Calculated properties

Q: What does r2SCAN+rVV10 give for SrBi (space group P6₃/mmc)?
A: The nearest neighbours (Bi–Bi) is 3.38 Å and the nearest neighbours (Sr–Bi) is 3.43 Å.

Q: What does r²SCAN give for Y2OS2 (space group P21/c) (at 600 K)?
A: The frequency below which heat is carried (50%) is 55 cm-1 and the frequency below which heat is carried (90%) is 170 cm-1.

Q: What does r2SCAN with HSE06 band edges give for a substitutional lanthanum impurity at the barium site (LaBa) in Ba₂SrWO₆ (space group R3̄) (remark: further charges may be stable)?
A: The unpaired electrons (charge +1) is 0.00 and the unpaired electrons (charge 0) is 1.

Task: estimate the r2SCAN+rVV10 result for Sr₄SnBiO (space group Cmcm).
Answer: states at the Fermi level 0.52 per eV per atom

Q: What does r²SCAN give for Sr₂₄TaNb₁₅O₆₄ (space group R3m)?
A: The volume is 15.7 Å³ per atom.

Q: What does r²SCAN give for CsKNb₂O₆ (space group R3m)?
A: The static dielectric constant is 16.5.

Q: What does r²SCAN give for LaRhPd (space group Imma)?
A: The electrons per atom (filled shells, La 5d) is 2.2, the band centre from the Fermi level (filled shells, La 5d) is -2.80 eV, the electrons per atom (filled shells, La 4f) is 0.2, the band centre from the Fermi level (filled shells, La 4f) is -2.10 eV, the electrons per atom (filled shells, Rh 4d) is 8.3 and the band centre from the Fermi level (filled shells, Rh 4d) is -2.27 eV.

Task: estimate the HSE06 result for HgPbMn2Te4 (space group C2/m).
Answer: magnetic moment 1.20 μB per atom

Task: estimate the vdW-DF-C09 result for Si₆C₅Sn (space group P3m1) (P = 1.5 GPa).
Answer: density of states within about 0.4 eV of the Fermi level 0.245 states/eV per atom

Q: What does r2SCAN+rVV10 with HSE06 band edges give for the magnesium vacancy (VMg) in zinc-blende magnesium selenide (remark: further charges may be stable)?
A: The transition level above valence band (+2/-1) is 0.89 eV, the transition level below conduction band (+2/-1) is 2.77 eV, the transition level above valence band (-1/-2) is 2.31 eV and the transition level below conduction band (-1/-2) is 1.35 eV.

Task: estimate the r2SCAN+SOC result for LuCuSn (space group P6₃/mmc).
Answer: volume 20.5 Å³ per atom

Task: estimate the r²SCAN result for Zr₂CAs (space group P6₃/mmc).
Answer: formation energy -1.14 eV per atom

Q: What does MEAM (force field) give for TiNi₃ (space group R3̄m) (remark: without LO-TO splitting)?
A: The highest zone-center phonon is 326 cm⁻¹.

Task: estimate the GW (G0W0@HSE06) result for CsGaPH (space group P3m1).
Answer: theoretical band gap 2.80 eV

Q: What does r2SCAN+rVV10 give for Ba2AsBr (space group R-3m)?
A: The energy above hull is 0.0 meV/atom, the cohesive energy is 4.14 eV/atom and the density is 4.69 g/cm³.

Task: estimate the r²SCAN result for HgSb2Se2Cl2 (space group C2/m) (+1.6% biaxial strain in the (001) plane).
Answer: lattice constant a 15.08 Å, lattice constant b 4.033 Å, lattice constant c 7.216 Å, density 5.324 g/cm³, mean distance to the nearest neighbour 2.796 Å and shortest distance from Se to its first shell of neighbours 2.639 Å

Q: What does SevenNet-l3i5 (machine-learned potential) give for SrGeF (space group R3̄m)?
A: The bulk modulus is 43 GPa.

Task: estimate the r2SCAN+rVV10 result for ruthenium(0001) [P6₃/mmc]/antimony(0001) [R3̄m].
Answer: work of separation 1.90 J/m², shortest distance across 2.55 Å and contact potential 0.980 eV

Q: What does GGA-PBEsol give for NaAgBaCoV₂O₈ (space group P3m1)?
A: The magnetic moment is 0.21 μB per atom.

Task: estimate the r2SCAN+rVV10 result for a-(HfO₂)₀.₆₁₅(SrO)₀.₃₅₉(Sc₂O₃)₀.₀₂₆ (remark: a learned potential made the glass).
Answer: density 7.27 g/cm³

Q: What does r²SCAN give for BaSrMg₅Hg₅ (space group Pmmm)?
A: The density of states within about 0.4 eV of the Fermi level is 0.479 states/eV per atom.

Q: What does r2SCAN+rVV10 give for a-(TiO₂)₀.₇₇₃(La₂O₃)₀.₂₂₇ (remark: a learned potential made the glass; this method failed its lab check; its conductivities tend to be low)?
A: The Allen-Feldman thermal conductivity at 300 K is 0.851 W/(m K) and the thermal diffusivity at 300 K is 0.354 mm²/s.

As measured, YSi2 (phase not stated) has a work function of 3.48 eV (thermionic emission).
Task: estimate the r²SCAN result for a (0001)-oriented surface of hexagonal yttrium disilicide (terminated by Y over 2 Si).
Answer: work function 3.64 eV

Task: estimate the TASK result for NaAgPtH₆ (space group P312).
Answer: hole mass (harmonic mean over directions) 0.626 m_e

Task: estimate the N12 result for the neutral lithium interstitial (Liᵢ) in CaFeGaO₄ (space group Cmcm) (28 atoms per supercell, pure elements as reference) (remark: doubtful: it includes the strain energy of another functional's geometry).
Answer: formation energy -1.17 eV

Task: estimate the r²SCAN result for Sc₂CrTeO₈ (space group Cmmm).
Answer: field gradient Vzz (Sc) 2.65 ×10²¹ V/m², field gradient's asymmetry (Sc) 0.09, quadrupole coupling size (Sc) 14.1 MHz, highest NQR line (Sc) 3.02 MHz, field gradient Vzz (Cr) 12.5 ×10²¹ V/m² and field gradient's asymmetry (Cr) 0.09

Task: estimate the r²SCAN result for arsenic dissolved at low concentration in ZrPtSi (space group Pnma) (remark: it replaces Si).
Answer: heat of solution at saturation 0.35 eV and change of volume 2.7 Å³ per solute atom

Q: What does r2SCAN+rVV10 give for a (0001)-oriented surface of TlNdTe₂ (space group R3̄m) (terminated by half a layer of Tl over Te)?
A: The surface energy is 0.32 J/m².

Task: estimate the HSE06 result for amorphous Mg40Si36La24 oxynitride with 26% N (remark: a learned potential made the glass).
Answer: theoretical gap with tail states 3.923 eV

Task: estimate the r2SCAN+rVV10 result for RbCaAcCl₆ (space group P3̄1c).
Answer: quadrupole coupling size (Ca) 0.208 MHz, highest NQR line (Ca) 0.045 MHz, field gradient Vzz (Ac) 11.8 ×10²¹ V/m², field gradient's asymmetry (Ac) 0.00, field gradient Vzz (Cl) -2.40 ×10²¹ V/m² and field gradient's asymmetry (Cl) 0.41

Task: estimate the DD-r2SCANH result for HgZnO₂ (space group R3̄m) ((101̄0)-plane biaxial strain: -1.6%) (remark: doubtful: a label or description may not fit the structure that was computed).
Answer: theoretical band gap 2.81 eV

Q: What does HSE06+SOC give for p-type carriers in AgAsSe₃F₆ (space group C2/m)?
A: The Seebeck coefficient at 300 K (doping 1e+18 per cm³) is 664 μV/K, the Seebeck coefficient at 300 K (doping 1e+19 per cm³) is 466 μV/K, the Seebeck coefficient at 300 K (doping 1e+20 per cm³) is 272 μV/K and the Seebeck coefficient at 300 K (doping 1e+21 per cm³) is 88 μV/K.